Simulation summary

Q: What does r²SCAN+rVV10 give for MgCdTe₂ (R3m, no. 160)?
A: The volume is 34.0 Å³/atom.